Calculated properties

Q: What does PBEsol give for AuMn (Pm-3m)?
A: The magnetic moment is 0.00 μB/formula unit.

Task: estimate the r2SCAN result for As2CrMn (Pmn2_1).
Answer: magnetic moment 4.18 μB/formula unit